Simulation summary

Compound; Space group; Functional; K_0 [GPa]
ScInS3; P-1; r²SCAN+rVV10; 38